Q: What does r²SCAN give for W2Co3Ir3 in Pm?
A: The average volume per atom is 13 A^3/atom.

Task: estimate the r²SCAN shifted to the HSE06 gap result for CaPbAc2O6 in P2_1/c.
Answer: refractive index n (λ → ∞) 2.03, optical dielectric constant 4.14, real refractive index (589 nm) 2.08, Δn(λ → ∞) 0.030, optical birefringence at 589 nm 0.032 and V-number 29

Q: What does r²SCAN give for Cs4PbU3O12 in Im-3m?
A: The average Bader volume per Cs atom is 29.1 Å³, the average Bader volume per Pb atom is 20.9 Å³, the average Bader volume per U atom is 14.5 Å³ and the average Bader volume per O atom is 14.4 Å³.

Q: What does r²SCAN give for SrRh3Si7 in R-3c?
A: The N(E_F) is 0.26 per eV per atom.

Q: What does r²SCAN give for AgAu4Zn2Al in R-3m?
A: The reflectance at 450 nm is 75 %, the reflectance at 550 nm is 71 %, the reflectance at 633 nm is 72 % and the reflectance at 650 nm is 73 %.

Q: What does r²SCAN+rVV10 give for Rb2KNpS4 in P2/m?
A: The energy separation to the next valence band of the same spin is 0.29 eV.

Q: What does HSE06 give for CaO3 in Aea2?
A: The calculated electronic band gap is 4.7 eV.

Q: What does r²SCAN+rVV10 give for C14H12ClNO in Pc?
A: The electron effective mass m* is 9.80 m_e.

Task: estimate the HSE06 result for YIrGa5 in P4/mmm.
Answer: lowest zone-centre optic mode frequency (negative when imaginary) 84.06 cm⁻¹

Task: estimate the PET-OMAD-S (machine-learned potential) result for TaZr2CN2 in Imm2.
Answer: lowest zone-centre optic mode frequency (negative when imaginary) 138.4 cm⁻¹

Q: What does r²SCAN+U give for LaYCr2O8 in I-4m2?
A: The E above hull is 24 meV per atom and the crystallographic density D_x is 4.52 g/cc.

Task: estimate the r²SCAN+rVV10 result for P4/mmm TiAlN2(001) [rock salt (100)] on I4/mmm Ca4Bi2O(001) (remark: this method failed a lab check: work of separation).
Answer: work per unit area to separate the interface into two free surfaces 0.828 J/m²